Calculated properties

formula & symmetry & functional & remark & result \\
\hline
Mg7MnO8 & P4/mmm & DFT (PBEsol) & - & unit-cell volume 152.5 Å³; number of atoms in the cell 16 \\
LiCH3O3 & Pna21 & r²SCAN+D3(BJ) & doubtful & unit-cell volume (32 atoms) 294.9 Å³ \\
HgSnS2 & R-3m & DFT-LDA & - & unit-cell volume (hexagonal axes) 257.0 Å³; number of formula units Z 3; volume per atom 21.41 Å³ \\
Al2S3 & Cc & DFT (r2SCAN) & - & unit-cell volume (Z = 4) 438.0 Å³ \\